DFT results

| Crystal | Symmetry | Method | Result |
|---|---|---|---|
| CrNaSi2O6 pyroxene | - | PBE | cell volume 433.6 Å³; number of atoms in the cell 40 |
| Ga3Os | P42/mnm | r2SCAN | unit cell volume 285.3 Å³; number of formula units Z 4; volume per atom 17.83 Å³ |